* zinc-blende gallium monoarsenide, Zn_Ga-S_As complex: HSE (remark: shallow levels aren't counted) only stable charge 0 e
* indium gallium zinc oxide [No. 10], Al_Ga, chemically ordered alloy: HSE (remark: shallow levels aren't counted) only stable charge 0 e